compound  symmetry  system  functional  remark  result
CaMgCu2P2  P-3m1  -  r2SCAN meta-GGA  -  Pugh's ratio B/G 1.82; longitudinal wave velocity 5.93 km s⁻¹; transverse wave speed cT 3.34 km s⁻¹; average elastic wave velocity vm 3.71 km s⁻¹; Debye temperature 433 K; κ_min 1.1 W m-1 K-1
PrRu₂Al₁₀  Cmcm  -  r2SCAN meta-GGA  -  width of the photon-energy range with indefinite permittivity 0.00 eV; chroma 2; L* 81; CIELAB red–green component 0.00; b* color value (+ yellow, − blue) 2; minimum principal-axis plasma energy ħω_p,min 2.07 eV
Mg₂PdSi  P6₃/mmc  -  r2SCAN meta-GGA  -  DOS(EF) 0.29 per eV per atom
Ba₃SeS₂  P3̄m1  -  r²SCAN+rVV10  without LO-TO splitting  highest-frequency Γ mode without LO–TO splitting 234 cm^-1
Na₃Tl₄AgCl₈  R3̄m  -  r²SCAN+rVV10  -  atomic volume 26.1 A^3/atom
MoCoB  Pnma  -  HSE06 + spin-orbit coupling  -  S (undoped, 300 K) 1 μV K⁻¹; S (undoped, 600 K) 5 μV K⁻¹; S (undoped, 900 K) 8 μV K⁻¹
BaPtP(1 1 1) slab  P2₁3  outermost layer a half-occupied layer of Ba, subsurface P  r2SCAN meta-GGA  -  electron work function 3.21 eV
Ti₄CoNiP₂  Pm  -  r2SCAN meta-GGA  -  PDOS(EF) of titanium 3d orbitals per eV per atom of Ti 0.84; PDOS(EF) of cobalt 3d orbitals per eV per atom of Co 0.56; PDOS(EF) of nickel 3d orbitals per eV per atom of Ni 0.34; PDOS(EF) of phosphorus 3p orbitals per eV per atom of P 0.083
VNiIrPt  Pmmm  -  DFT (PBEsol)  -  ΔHf -0.38 eV/atom
KBa₃RuO₆  R3̄c  -  r2SCAN meta-GGA  -  antiferromagnetic-to-paramagnetic transition temperature 28 K; mean-field estimate of the ordering temperature 36 K; Curie–Weiss temperature -36 K; bandwidth of the spin-wave dispersion 6.3 meV; maximum magnon velocity 3.6 km s⁻¹
Rh₃Te₄  C2/m  -  r2SCAN meta-GGA  -  B0 91 GPa
MgZnS₂  Pmc2₁  H at an interstitial site  r²SCAN with HSE06 band edges  -  ε(+/-) − Ev 2.33 eV; Ec − ε(+/-) 1.56 eV